HSE06@PBE gives Mo4S7Se in Pm (-1.5% biaxial strain in the (001) plane) a calculated lowest direct bandgap of 1.691 eV. PBE+D3(BJ) predicts that SSeSn in P2/m (+2% uniaxial strain along [001]) has a calculated lowest direct bandgap of 0.957 eV.